{"formula": "ZnHg2Cu3", "sg": "No. 164", "xc": "hybrid DFT (HSE06)", "unit cell volume (6 atoms) [Å³]": 92.36, "volume per atom [Å³]": 15.39}